Crystal  Space group  System  observed  Functional  Mean lattice thermal conductivity at 300 K by the Boltzmann equation in HSE06 [W/(m K)]  Lattice thermal conductivity in its worst direction at 300 K by the Boltzmann equation in HSE06 [W/(m K)]  Ratio of the best direction's lattice thermal conductivity to the worst's at 300 K by the Boltzmann equation in HSE06  Mean width of the phonons, as a share of their frequency, at 300 K by the Boltzmann equation in HSE06 [%]  Share of the lattice thermal conductivity that is tunnelling between modes at 300 K by the Boltzmann equation in HSE06 [%]
tungstenite (tungsten disulfide)  #194  temperature: 300  thermal conductivity 53 W/(m K) (bilayer)  Boltzmann equation in the hybrid HSE06+D3  153.67  7.97  28.40  0.11  0.02
Lu2O3  R-3c  temperature: 300  Lu2O3 (bixbyite, Ia-3): thermal conductivity 12.5 W/(m K) (298 K)  Boltzmann equation in the hybrid HSE06  14.75  14.45  1.03  1.77  1.87